DFT results

With r2SCAN+rVV10, we obtain for LiSeBr4 (P-1) an average electron effective mass of 0.53 m_0.
With r2SCAN+rVV10, we obtain for C20H10F6 (C2/c) an energy above the convex hull of 294 meV atom⁻¹, an E_coh per atom of 5.38 eV per atom and a ρ of 1.67 g/cm3.
With r2SCAN+U, we obtain for K5UBr8 (I-4) a magnetic polarization J of 0.077 T.
With r2SCAN+rVV10, we obtain for C4H10N4Si (P2_1) an energy above the convex hull of 299 meV atom⁻¹, an E_coh per atom of 4.22 eV per atom and a ρ of 1.26 g/cm3.
Calculations on DyNiGe2 (Immm) with r2SCAN yield an imaginary part of the interband dielectric function at 0.5 eV of 45, an imaginary part of the interband dielectric function at 0.75 eV of 23, an imaginary part of the interband dielectric function at 1 eV of 22, an imaginary part of the interband dielectric function at 1.25 eV of 24, an imaginary part of the interband dielectric function at 1.5 eV of 23 and an imaginary part of the interband dielectric function at 2 eV of 19.
Calculations on Y6AgZn5 (Cmmm) with r2SCAN yield a Fermi-level density of states of 0.80 per eV per atom.
Calculations on the NaScTe2(10-14) surface (R-3m) with r2SCAN yield a surface IP of 5.0 eV.
Calculations on CaTi3Bi4 (Fmmm) with r2SCAN yield a volume-normalized absorption cross section of a small nanosphere in water (400–700 nm) of 14 μm²/μm³ and a volume-normalized absorption cross section of a small nanosphere in water (700–1350 nm) of 3.6 μm²/μm³.